Ba3Pd7Au2 in R-3m by DFT-r2SCAN → DOS at E<sub>F</sub> with SOC 0.22 per eV per atom